{"compound": "monoclinic CsKS₃Sn", "space_group": "C2/m", "method": "r2SCAN+rVV10", "average Bader charge of Cs [e]": 0.82, "average Bader charge of K [e]": 0.84, "average Bader charge of Sn [e]": 1.55, "average Bader charge of S [e]": -1.07}
{"compound": "orthorhombic Ga₄Pu", "space_group": "Imma", "method": "DFT (r2SCAN)", "average Bader charge of Pu [e]": 1.12, "average Bader charge of Ga [e]": -0.28}
{"compound": "monoclinic CLaNa₂O₇P", "space_group": "P2₁/m", "method": "DFT (r2SCAN)", "average Bader charge of Na [e]": 0.91, "average Bader charge of La [e]": 2.24, "average Bader charge of C [e]": 2.35, "average Bader charge of P [e]": 3.85, "average Bader charge of O [e]": -1.46}
{"compound": "AgHgInF6", "space_group": "P42nm", "method": "DFT (r2SCAN)", "average Bader charge of Ag [e]": 0.82, "average Bader charge of Hg [e]": 1.37, "average Bader charge of In [e]": 2.20, "average Bader charge of F [e]": -0.73}
{"compound": "monoclinic Mn₃NaO₁₂V₄", "space_group": "C2/m", "method": "r2SCAN+U", "average Bader charge of Na [e]": 0.89, "average Bader charge of Mn [e]": 1.76, "average Bader charge of V [e]": 2.14, "average Bader charge of O [e]": -1.23}
{"compound": "ZrNbCo2", "space_group": "P21/m", "method": "DFT (r2SCAN)", "average Bader charge of Zr [e]": 1.43, "average Bader charge of Nb [e]": 0.93, "average Bader charge of Co [e]": -1.18}
{"compound": "rhombohedral Ca₂SSe", "space_group": "R3̄m", "method": "DFT (r2SCAN)", "average Bader charge of Ca [e]": 1.51, "average Bader charge of Se [e]": -1.49, "average Bader charge of S [e]": -1.53}
{"compound": "orthorhombic Ga₉La₃Pd₂", "space_group": "Immm", "method": "DFT (r2SCAN)", "average Bader charge of La [e]": 1.41, "average Bader charge of Pd [e]": -0.79, "average Bader charge of Ga [e]": -0.30}
{"compound": "monoclinic CaNi₃P₂", "space_group": "C2/m", "method": "DFT (r2SCAN)", "average Bader charge of Ca [e]": 1.38, "average Bader charge of Ni [e]": 0.02, "average Bader charge of P [e]": -0.72}
{"compound": "Ba2Zn3Ga", "space_group": "Fmmm", "method": "DFT (r2SCAN)", "average Bader charge of Ba [e]": 1.19, "average Bader charge of Zn [e]": -0.51, "average Bader charge of Ga [e]": -0.85}
{"compound": "C5H3AgO3", "space_group": "P21/c", "method": "r2SCAN+rVV10", "average Bader charge of Ag [e]": 0.69, "average Bader charge of H [e]": 0.12, "average Bader charge of C [e]": 0.51, "average Bader charge of O [e]": -1.20}
{"compound": "monoclinic BaRb₂S₄Zn₂", "space_group": "C2/m", "method": "r2SCAN+rVV10", "average Bader charge of Rb [e]": 0.82, "average Bader charge of Ba [e]": 1.45, "average Bader charge of Zn [e]": 0.88, "average Bader charge of S [e]": -1.21}
{"compound": "CaFeP2O7", "space_group": "P-1", "method": "r2SCAN+U", "average Bader charge of Ca [e]": 1.68, "average Bader charge of Fe [e]": 1.56, "average Bader charge of P [e]": 3.88, "average Bader charge of O [e]": -1.57}
{"compound": "tetragonal Ge₄Pd₄Pt₅", "space_group": "I4/m", "method": "DFT (r2SCAN)", "average Bader charge of Pd [e]": -0.16, "average Bader charge of Pt [e]": -0.43, "average Bader charge of Ge [e]": 0.69}
{"compound": "monoclinic RhSnTi", "space_group": "Cm", "method": "DFT (r2SCAN)", "average Bader charge of Ti [e]": 1.43, "average Bader charge of Rh [e]": -1.44, "average Bader charge of Sn [e]": 0.01}
{"compound": "orthorhombic FeGe₂Y", "space_group": "Pnma", "method": "DFT (r2SCAN)", "average Bader charge of Y [e]": 1.65, "average Bader charge of Fe [e]": 0.15, "average Bader charge of Ge [e]": -0.90}